Simulation summary

orthorhombic LuNiSi3 in Cmmm by DFT (r2SCAN) -> magnitude of the Ni quadrupole coupling constant 7.86 MHz, Ni NQR frequency ν_NQR (highest line) 3.93 MHz
rhombohedral Mg2CrV3S8 in R-3m by r²SCAN with spin–orbit coupling -> magnetization due to electron spin 0.39 T
NiAl2 in Fm-3m, spin-orbit: if heavy by phonons alone in r²SCAN, at 300 K -> resistivity due to electron-phonon scattering at room temperature 5.42 μΩ·cm, conduction-electron mean free path at room temperature calculated with r2SCAN plus any correction for spin-orbit interaction 14.2 nm
triclinic CaLa6Rh4 in P1 by DFT (r2SCAN) -> bulk resistivity times mean free path along the axis where the product is largest 44.3 ×10⁻¹⁶ Ω m²
Pt9LiAg2 in P-3m1, +0.8% biaxial strain in the (0001) plane by DFT (PBEsol) -> electronic DOS in a window of about ±0.4 eV centered on the Fermi energy 0.798 states/eV per atom, E(ε) − E(0) 2.037 meV/atom, mean in-plane stress (negative in compression) 2.893 GPa
Sc3Cu2In in P4/mmm by DFT (r2SCAN) -> bulk modulus B_0 87 GPa
rhombohedral Ta2PtAl3 in R-3m by hybrid DFT (HSE06) -> electronic DOS in a window of about ±0.2 eV centered on the Fermi energy 0.341 states/eV per atom
AlB2-type YSi2(10-10) on a BaB2Se6(001) substrate by r²SCAN+rVV10 -> shortest nearest-neighbor distance across the interface 2.90 Å, interface dipole (ID) 0.19 eV
monoclinic NaCrF4 in P2_1/c by PBEsol+DMFT at 600 K -> spectral weight on magnetic ions normalised to the total at the poorer edge of the DMFT energy gap, assigned 0 if there is no gap or a broad band sets it 87 %
Zr3Sn2S8 in C2/m by HSE06 with spin–orbit coupling -> largest principal value of the undoped σ/τ tensor at 600 K 0.00034 ×10¹⁸ per Ω m s, largest principal value of the undoped σ/τ tensor at 900 K 0.017 ×10¹⁸ per Ω m s, relaxation-time-normalized conductivity at 600 K (undoped, second-highest principal value) 0.00026 ×10¹⁸ per Ω m s, relaxation-time-normalized conductivity at 900 K (undoped, second-highest principal value) 0.014 ×10¹⁸ per Ω m s, smallest eigenvalue of the σ/τ tensor at zero doping and 600 K 0.00021 ×10¹⁸ per Ω m s, smallest eigenvalue of the σ/τ tensor at zero doping and 900 K 0.011 ×10¹⁸ per Ω m s
α-PbGe4O9 by DFT (r2SCAN) -> V_zz at the Pb nucleus 17.4 ×10²¹ V/m², EFG asymmetry parameter η at the Pb site 0.77
monoclinic Pb2(SO4)F2 in C2/c, F vacancy (V_F), at the defect's most favorable μ limit by r²SCAN with HSE06 band edges (remark: further charges may be stable) -> formation energy (E_F = E_g/2) 0.81 eV